- Ti10O13 in C2/m: r²SCAN+U E_hull 40 meV atom⁻¹, DOS at the Fermi level 0.09 per eV per atom, band value of the electronic specific heat coefficient 4.8 mJ/(mol K²), density 4.73 g/cm^3